Computed values

r²SCAN+rVV10 run on P63/mmc Ti2AlN(0001) on P-1 HfZrO4(001) [baddeleyite (001)] (remark: this method failed a lab check: work of separation) finished: work of separation = 2.95 J/m2
r²SCAN+rVV10 run on Ge6SSeTe4 in #156, -1% (0001) biaxial strain finished: a = 4.028 Å, c-axis lattice parameter = 21.45 Å, mass density = 5.826 g cm⁻³, mean nearest-neighbour distance = 2.721 Å, shortest Te nearest-neighbour distance = 2.773 Å, longest center-to-vertex distance in the Te coordination polyhedron = 2.778 Å